Computed values

We ran DFT (r2SCAN) on Ba4P2O (Cmce) (-0.5% biaxial strain in the (001) plane) and found that its longest O–neighbour distance in the first coordination sphere is 2.959 Å and its strain component in the direction normal to (001) is 0.472 %.